Lu3AlO6 in #36, Si(Al), growth conditions giving the lowest defect formation energy; r²SCAN with HSE06 band edges (remark: further charges may be stable); E_f(q = +1, EF = E_VBM): -3.79 eV
Fm-3m Ag(100) on P63mc CdBr2(0001) [4H polytype]; r²SCAN+rVV10 (remark: this method failed a lab check: work of separation); ideal work of separation (W_sep): 0.363 J m-2
BiGeTe3 in R-3, temperature: 300; r²SCAN+rVV10; lattice thermal conductivity κL in the c direction at 300 K from the phonon BTE with the r2SCAN functional: 0.74 W m-1 K-1
Mg5CuIn4 in #123; r2SCAN (remark: metallic, and in good metals electrons carry most of the heat); bulk/shear modulus ratio: 3.16; longitudinal speed of sound: 3.79 km s⁻¹; S-wave velocity VS: 1.79 km s⁻¹; mean acoustic wave velocity: 2.01 km s⁻¹; TD: 216 K; theoretical minimum κL: 0.53 W m-1 K-1
MgTe0.378Se0.622 in #216, random-alloy phase; HSE06; theoretical band gap: 3.0 eV
Ca3W2N6 in #139; SCAN (remark: doubtful: it includes the strain energy of another functional's geometry); formation enthalpy: -1.1 eV atom⁻¹
HfZr2Cu4Si4 in #71; r2SCAN; formation enthalpy: -0.6 eV atom⁻¹
Ca2RhAuN in #123; r2SCAN; modulus of rigidity (G): 45.7 GPa; Young modulus: 117 GPa; Poisson's ratio: 0.28; crystallographic density Dx: 6.92 g/cc; bulk modulus of elasticity: 79.0 GPa; universal elastic anisotropy (AU): 1.6
Ba2PtZn in #38; r²SCAN+SOC; density of states within about 0.2 eV of the Fermi energy: 0.717 states/eV per atom; Fermi velocity averaged over the Fermi surface: 3.496 10⁵ m/s
Au3Sn2Bi in #11; r2SCAN; theoretical band gap: 0.0 eV
Pd8AlSb2 in #12; r2SCAN; density of states at the Fermi level: 0.34 per eV per atom
AgTeO2(NO3) in #60, (100) face, top layer O, then O and AgTeON, from the bulk band edges; HSE06; conduction band minimum below the vacuum level: 4.0 eV
MgRh3Ga2 in #164; r2SCAN; spectral reflectance R(λ) at 450 nm: 50 %; spectral reflectance R(λ) at 550 nm: 49 %; spectral reflectance R(λ) at 633 nm: 50 %; spectral reflectance R(λ) at 650 nm: 51 %
bcc Tb; r2SCAN; density of states at the Fermi level: 2.19 per eV per atom
SrCaGe in #129; HSE06; theoretical width of the largest electronic gap close to EF: 0.887 eV; theoretical electronic gap between occupied and empty levels: 0.887 eV
CoIr3Si2 in Pmc21; r2SCAN; DOS at EF with SOC: 0.58 per eV per atom; atomization energy per atom with SOC: 5.95 eV atom⁻¹
BaSrZn4 in #71; PBEsol; density of states within about 0.2 eV of the Fermi energy: 0.758 states/eV per atom; isotropic shear modulus μ (Hill approximation): 13.32 GPa; Hill-averaged Young's modulus: 35.65 GPa; VRH Poisson's ratio: 0.338; polycrystalline longitudinal sound velocity: 3.205 km s⁻¹; vt (polycrystal): 1.586 km s⁻¹
NaBaCrCl6 in #149; r²SCAN+U+rVV10; density-of-states mass of conduction electrons: 13 mₑ; effective DOS Nc (T = 300 K): 1.2e+21 cm^-3; E(next same-spin CB) − E(lowest CB): 0.00 eV; effective mass of holes: 10 mₑ; hole DOS effective mass: 8.5 mₑ; 300 K effective density of valence-band states NV: 6.2e+20 cm^-3
Cd3PbSTe3 in #156; LDA (remark: without LO-TO splitting); highest optical phonon frequency at Γ: 255 cm-1
BaIr2In9 in #191; r2SCAN; unscreened Drude ħω_p: 2.82 eV; lowest bare plasma energy over all polarisations: 2.54 eV; first (lowest) plasmon energy: 12.14 eV; negative of the ratio of the real to the imaginary part of the permittivity at 633 nm: 0.22; opaque-surface solar absorptance α_sol: 40 %; T_lum (film thickness 10 nm): 17 %
Hf2Zr2S5Te3 in #6; LDA (remark: doubtful: it includes the strain energy of another functional's geometry); formation enthalpy: -1.4 eV atom⁻¹
CaIn5 in #65; r2SCAN; elastic modulus c11: 49.7 GPa; elastic modulus c12: 33.3 GPa; elastic modulus c13: 40.8 GPa; elastic modulus c22: 62.7 GPa; elastic modulus c23: 34.5 GPa; elastic modulus c33: 47.7 GPa
Ti4Ir3Zn in #69; r2SCAN; abs(CQ) for Zn: 6.37 MHz; position of the highest-frequency peak in the zinc NQR spectrum: 1.78 MHz
diamond cubic Si, V(Si)-Ge(Si) pair; HSE06 (remark: the host may rearrange around Ge_Si–v_Si(-2); the host may rearrange around v_Si(-2)); binding energy of the complex (positive = bound) for (Ge(Si)–V(Si))[−2] formed from Ge(Si)[0] + V(Si)[−2]: 0.18 eV
Ga2Al2BSb5 in #160; PET-OMAD-S (machine-learned potential); wavenumber of the lowest-lying optical phonon at the Brillouin zone centre (negative if imaginary): 32.50 cm-1
fluorite-type SrCl2 in #225, electron carriers; r²SCAN with spin–orbit coupling; (S²σ/τ)_max at T = 300 K: 13 ×10¹⁰ W/(m K² s); (S²σ/τ)_max at T = 600 K: 35 ×10¹⁰ W/(m K² s); (S²σ/τ)_max at T = 900 K: 59 ×10¹⁰ W/(m K² s)
Mn3FeGe2 in #72; r2SCAN; net spin moment: 0.0 μ_B/atom
MgRh4Si6 in #121; r2SCAN; theoretical band gap: 0.0 eV
Mg2ZnN2 in #139; HSE06 with spin–orbit coupling; thermopower of the undoped material at 900 K assuming DOS-proportional scattering: -664 μV/K
Hf2Te (100)/Ag2SO4 (001) interface; r²SCAN+rVV10 (remark: this method failed a lab check: work of separation); ideal work of separation (W_sep): 1.76 J m-2
BaYPd2As2 in #164; r2SCAN; mean imaginary part of the interband dielectric function from 800 to 2500 nm: 10
YPt2Zn4 in #136; r2SCAN; unscreened Drude ħω_p: 5.18 eV; lowest bare plasma energy over all polarisations: 4.72 eV; first (lowest) plasmon energy: 6.64 eV; negative of the ratio of the real to the imaginary part of the permittivity at 633 nm: 0.54; opaque-surface solar absorptance α_sol: 36 %; T_lum (film thickness 10 nm): 31 %